crystal, symmetry, functional, result
Ag₄Sc₃Ge₂Si₂, "Immm, No. 71", r²SCAN, ρλ figure of merit along the worst transport axis 69.2 ×10⁻¹⁶ Ω m²
Ba6Sr7, R-3m, r²SCAN, ρλ figure of merit along the worst transport axis 132 ×10⁻¹⁶ Ω m²; spin polarisation of the current 7 %